When VAu (P4/nmm) (under 4 GPa) is calculated with PBEsol, the lowest optical phonon at the zone centre (negative if imaginary) is 103.3 cm⁻¹.